- ScTi2PtN (I4/mcm, tetragonal): r2SCAN shear modulus 100 GPa, Young's modulus 255 GPa, Poisson ratio 0.27, density 8.05 g/cm³, hydrostatic bulk modulus 189 GPa, universal anisotropy index 0.03